DFT results

Q: What does HSE06 give for Ga$_{2}$(HPO$_{3}$)$_{3}$·4H$_{2}$O (No. 4)?
A: The theoretical band gap is 7.44 eV.

Q: What does r2SCAN give for Al9 La5 (No. 166)?
A: The net spin moment is 0.05 μB per atom.

Q: What does r2SCAN give for Cu1 P1 Ta2 (No. 11)?
A: The absorption cross section per unit volume of a small sphere in water from 400 to 700 nm is 12 μm²/μm³ and the absorption cross section per unit volume of a small sphere in water from 700 to 1350 nm is 4.7 μm²/μm³.

Q: What does r2SCAN+rVV10 with HSE06 band edges give for P6/mmm YB2(10-11) on P21/c SrBiO3(010) (remark: this method failed a lab check: a barrier's change between two metals on one substrate)?
A: The n-SBH is -0.308 eV and the p-SBH is 1.40 eV.

Q: What does r2SCAN+rVV10 give for Ag2 Sb1 Te3 (No. 71)?
A: The Re ε$_{r}$ at 633 nm wavelength is 2.2 and the imaginary part of the dielectric function at 633 nm is 23.

Task: estimate the r2SCAN+U result for Ac1 Cs1 O7 W2 (No. 123).
Answer: energy offset ΔE to the next same-spin valence band 0.00 eV

Q: What does r2SCAN give for Ba4 O12 Ta2 Ti1 Zn1 (No. 123)?
A: The ΔE$_{hull}$ is 18 meV atom⁻¹, the E$_{coh}$ is 6.38 eV/atom, the crystallographic density D$_{x}$ is 7.51 g/cc and the formation enthalpy with spin-orbit coupling is -3.164 eV/atom.

Task: estimate the r2SCAN+rVV10 result for Al1 Ca2 Rh1 (No. 160).
Answer: Ca 3d partial density of states at the Fermi level per eV per Ca atom 0.38, Rh 4d partial density of states at the Fermi level per eV per Rh atom 0.35 and Al 3p partial density of states at the Fermi level per eV per Al atom 0.61

Q: What does r2SCAN give for RbGaH4 (F-43m) (+1% biaxial strain in the (111) plane)?
A: The lowest optical-branch frequency at the BZ center (negative for an imaginary mode) is -43.79 cm⁻¹, the mean electronic dielectric constant ε$_{∞}$ is 2.497, the directionally averaged long-wavelength refractive index is 1.580 and the Δn (n$_{e}$ − n$_{o}$) is 0.000.

Task: estimate the HSE06 with spin–orbit coupling result for free carriers (electrons) in Ca7 Cl2 H12 (No. 174).
Answer: thermopower at 300 K for a doping level of 1e+18 cm⁻³ -659 μV/K, thermopower at 300 K for a doping level of 1e+19 cm⁻³ -461 μV/K, thermopower at 300 K for a doping level of 1e+20 cm⁻³ -266 μV/K and thermopower at 300 K for a doping level of 1e+21 cm⁻³ -99 μV/K

Q: What does HSE06 give for C$_{12}$H$_{12}$B$_{2}$N$_{4}$ (No. 14)?
A: The theoretical minimum direct energy gap is 4.13 eV and the theoretical band-gap energy (incl. SOC) is 4.00 eV.

Task: estimate the r2SCAN shifted to the HSE06 gap result for Ba3 Cd1 O9 Pu2 (No. 164).
Answer: RI (long-wavelength limit) 2.09, optical permittivity ε$_{opt}$ 4.36, n at 589 nm 2.15, static electronic birefringence 0.023, Δn(589 nm) 0.024 and Abbe's number 23

Q: What does r2SCAN give for O6 Sn1 Sr4 (No. 167)?
A: The total (electronic + ionic) dielectric constant is 15.1.

Q: What does r2SCAN give for Li on Mg's site next to interstitial H in MgO (Fm-3m)?
A: The E$_{b}$ for ($\mathrm{Li_{Mg}}$–$\mathrm{H_{i}}$)$^{0}$ formed from $\mathrm{Li_{Mg}}^{-1}$ + $\mathrm{H_{i}}^{+1}$ (isolated defects minus complex) is 1.25 eV and the E$_{b}$ for ($\mathrm{Li_{Mg}}$–$\mathrm{H_{i}}$)$^{-2}$ formed from $\mathrm{Li_{Mg}}^{-1}$ + $\mathrm{H_{i}}^{-1}$ (isolated defects minus complex) is -0.31 eV.

Task: estimate the r2SCAN result for a neutral vacancy on the O sublattice in alpha-potassium erbium tungstate (site 8f at 0.02 0.39 0.97, O-rich).
Answer: formation energy E$_{f}$ 5.57 eV

Task: estimate the r2SCAN+rVV10 result for Ga1 La3 O1 (No. 221).
Answer: La-site V$_{zz}$ -13.3 ×10²¹ V/m², La quadrupolar asymmetry parameter η$_{Q}$ 0.00, modulus of the lanthanum nuclear quadrupole coupling e²Qq/h 66.0 MHz, position of the highest-frequency peak in the lanthanum NQR spectrum 14.1 MHz, Ga-site V$_{zz}$ 0.00 ×10²¹ V/m² and O-site V$_{zz}$ 0.00 ×10²¹ V/m²

Q: What does HSE06 give for O5 Pa1 Ti1 Tl1 (No. 15)?
A: The theoretical band gap is 4.43 eV.

Q: What does r2SCAN give for Cd1 Li1 O3 Tl1 (No. 11)?
A: The minimum lithium–oxygen bond distance d$_{min}$ is 2.06 Å, the minimum thallium–oxygen bond distance d$_{min}$ is 2.21 Å and the minimum cadmium–oxygen bond distance d$_{min}$ is 2.25 Å.

Task: estimate the HSE06 result for Hf1 P2 Sb2 Zr3 (No. 156) (-1.5% biaxial strain in the (10-10) plane).
Answer: volume 20.5 Å³ per atom

Q: What does PET-OMat-S (machine-learned potential) give for B1 In2 La1 Rh2 (No. 123)?
A: The lowest optical-branch frequency at the BZ center (negative for an imaginary mode) is 70.54 cm⁻¹.

Task: estimate the r2SCAN+rVV10 result for As1 Hg1 Sb1 Sn3 (No. 11) (remark: metallic, and in good metals electrons carry most of the heat).
Answer: B/G 2.62, longitudinal elastic wave velocity (v$_{l}$) 3.21 km s⁻¹, transverse sound velocity 1.62 km s⁻¹, Debye-averaged speed of sound 1.81 km s⁻¹, Θ$_{D}$ 181 K and glass limit of κ$_{lat}$ 0.40 W/(m K)

Task: estimate the r2SCAN result for the (10-10) surface of AgIrSbO6 (P-31c) (ending in half a plane of Ag2O4 over IrSb).
Answer: mean tensile surface stress (τ$_{11}$ + τ$_{22}$)/2 -1.1 N/m

Task: estimate the r2SCAN with HSE06 band edges result for a vacancy on the O sublattice in Ba1 Ge3 O9 Sn1 (No. 188) (site 6k at 0.4 0.27 0.25, in the growth that favours it most) (remark: further charges may be stable; The perfect crystal gains by a distortion that a defect or a carrier set off in another calculation, so it is probably unstable at 0 K, and these numbers are for the undistorted form).
Answer: midgap formation energy 0.61 eV

Q: What does r2SCAN+rVV10 give for Ni (111) deposited on matlockite-structured LaOCl (001)?
A: The interface spacing is 2.18 Å.

Task: estimate the r2SCAN+DMFT at 600 K with a fixed double counting result for Fe1 O4 V2 (No. 141) (double counting: fixed, kelvin: 600).
Answer: DMFT magnetic-ion character of the band-edge states (lesser of the two edge values, 0 if there is no gap or a broad band defines it) 0.00 %

Task: estimate the r2SCAN+rVV10 with HSE06 band edges result for a S antisite on the Sb site in Cd1 Ga1 S1 Sb1 (No. 160).
Answer: transition level ε(+1/0) measured from the VBM 0.90 eV and transition level ε(+1/0) measured down from the CBM 0.01 eV

Q: What does r2SCAN give for Ca1 Zn13 (No. 226)?
A: The single-axis rms displacement u$_{rms}$ (Ca, 0 K) is 0.060 Å and the single-axis rms displacement u$_{rms}$ (Zn, 0 K) is 0.046 Å.

Q: What does r2SCAN+U give for H4 O9 P2 V1 (No. 130)?
A: The density of states effective mass for electrons is 10 m0, the effective DOS N$_{c}$ (T = 300 K) is 8.1e+20 per cm³, the energy offset of the next same-spin conduction band is 0.00 eV, the density of states effective mass of holes is 26 m0, the N$_{V}$ (300 K) is 3.3e+21 per cm³ and the energy offset ΔE to the next same-spin valence band is 0.00 eV.

Q: What does PBEsol give for C1 Ge2 Pt3 Ti3 (No. 119)?
A: The θ$_{D}$ from elastic constants is 260.7 K.

Task: estimate the r2SCAN+rVV10 result for C$_{3}$H$_{20}$Cl$_{2}$N$_{2}$O$_{5}$Pt (No. 2).
Answer: mean Bader basin volume V$_{Bader}$ of N 10.1 Å3, mean Bader basin volume V$_{Bader}$ of H 4.3 Å3, mean Bader basin volume V$_{Bader}$ of Pt 13.3 Å3, mean Bader basin volume V$_{Bader}$ of C 9.2 Å3, mean Bader basin volume V$_{Bader}$ of O 18.1 Å3 and mean Bader basin volume V$_{Bader}$ of Cl 30.7 Å3

Task: estimate the r2SCAN with HSE06 band edges result for Ce on Na's site in Na3OCl (Pm-3m) (remark: further charges may be stable).
Answer: transition level ε(+3/+2) measured from the VBM 0.87 eV, transition level ε(+3/+2) measured down from the CBM 2.71 eV, transition level ε(+2/+1) measured from the VBM 3.40 eV and transition level ε(+2/+1) measured down from the CBM 0.18 eV

Task: estimate the r2SCAN+D4 result for the (-1 1 1) surface plane of C$_{32}$H$_{34}$BO$_{4}$N (No. 1).
Answer: γ$_{surf}$ 0.09 J m⁻²